{"compound": "Y3MgH4", "space_group": "P4/mmm", "method": "PBE", "unit cell volume (8 atoms) [Å³]": 126.2}
{"compound": "Tl3Nd2NpS6", "space_group": "C2/m", "method": "r²SCAN+rVV10", "volume of the conventional unit cell (Z = 2) [Å³]": 658.6, "volume per atom [Å³]": 27.44}
{"compound": "RbI2", "space_group": "I4/mmm", "method": "r²SCAN+D3(BJ)-ATM+SOC", "volume of the conventional unit cell (12 atoms) [Å³]": 580.1}
{"compound": "Zr5Ni4P4", "space_group": "I4/m", "method": "r²SCAN", "cell volume V (26 atoms) [Å³]": 384.8, "volume per atom [Å³]": 14.80}
{"compound": "Na4RhO4", "space_group": "I4/m", "method": "r²SCAN", "unit cell volume (Z = 2) [Å³]": 236.7, "volume per atom [Å³]": 13.15}
{"compound": "tungstia", "space_group": "R3c", "method": "r²SCAN+rVV10", "cell volume (hexagonal axes) [Å³]": 309.1, "number of atoms in the cell": 24, "volume per atom [Å³]": 12.88}
{"compound": "Ba35HgO36", "space_group": "P3m1", "method": "r²SCAN", "unit cell volume (Z = 1) [Å³]": 1475, "volume per atom [Å³]": 20.49}
{"compound": "Zn5S3Te2", "space_group": "C2", "method": "Stillinger-Weber (force field)", "cell volume [Å³]": 467.0, "number of atoms in the cell": 20, "volume per atom [Å³]": 23.35}
{"compound": "MnCd12As23", "space_group": "P1", "method": "r²SCAN+rVV10", "cell volume (36 atoms) [Å³]": 895.0}
{"compound": "ZnSc2O", "space_group": "R-3m", "method": "SevenNet-l3i5 (machine-learned potential)", "remark": "doubtful: it relaxed to a cell whose proportions differ from the given one's by over 8%", "unit cell volume (hexagonal axes, 12 atoms) [Å³]": 194.0}
{"compound": "LiAg2IBr2", "space_group": "Cmc2_1", "method": "r²SCAN+rVV10", "unit cell volume (24 atoms) [Å³]": 711.8}
{"compound": "hcp elemental ruthenium", "space_group": "P6_3/mmc", "method": "revTPSS", "cell volume (2 atoms) [Å³]": 26.94, "volume per atom [Å³]": 13.47}
{"compound": "PdBrCl", "space_group": "P3m1", "method": "rev-vdW-DF2", "unit cell volume [Å³]": 232.4, "number of formula units Z": 3}
{"compound": "IrSbP", "space_group": "P2_1/c", "method": "r²SCAN", "volume of the unit cell (Z = 4) [Å³]": 223.9}
{"compound": "LaScNi2Sn2", "space_group": "P-3m1", "method": "LDA", "unit cell volume (Z = 1) [Å³]": 118.5, "volume per atom [Å³]": 19.76}
{"compound": "LuTiTaB6", "space_group": "P-6m2", "method": "r²SCAN", "unit cell volume [Å³]": 84.87, "number of formula units Z": 1}
{"compound": "trilithium arsenide", "space_group": "Pm-3n", "method": "vdW-DF3-opt1", "unit-cell volume (8 atoms) [Å³]": 114.6}
{"compound": "B5PAs3Sb", "space_group": "R3m", "method": "PBEsol", "unit cell volume (hexagonal axes, Z = 3) [Å³]": 421.7}
{"compound": "SrCaPt4Sb4", "space_group": "P4mm", "method": "OFR2", "unit cell volume [Å³]": 227.2, "number of formula units Z": 1}
{"compound": "TaNb3C2N2", "space_group": "I4/mmm", "method": "r²SCAN", "volume of the unit cell [Å³]": 175.3, "number of atoms in the cell": 16}
{"compound": "CuMg5O6", "space_group": "C2/m", "method": "HSE06", "unit cell volume [Å³]": 223.9, "number of atoms in the cell": 24}
{"compound": "sodium yttrium sulfide", "space_group": "P-3m1", "method": "MS2", "unit-cell volume (Z = 1) [Å³]": 91.53}
{"compound": "TaGe", "space_group": "Cmmm", "method": "PET-MAD-S 1.6 (machine-learned potential)", "volume of the conventional unit cell (Z = 2) [Å³]": 76.34}
{"compound": "NaAgSi", "space_group": "F-43m", "method": "r²SCAN", "unit-cell volume (12 atoms) [Å³]": 248.6}